Simulation summary

With DFT (PBEsol), we obtain for Pd4PtFe5 in Cmmm, #65 a volume of the unit cell of 264.4 Å³ and a number of formula units Z of 2. Calculations on CdNa2SbH in P4/mmm, #123 with rev-vdW-DF2 yield a volume of the unit cell of 98.94 Å³ and a number of formula units Z of 1.